At the r²SCAN+rVV10 level, orthorhombic Ac5InAs4 [Cmcm] shows a magnetic moment of 0.00 μB per formula unit. According to GGA-PBEsol, orthorhombic Ba4CoCuSi6 [Fmm2] (remark: another spin order may be lower) has a total spin moment per formula unit of 1.02 μB.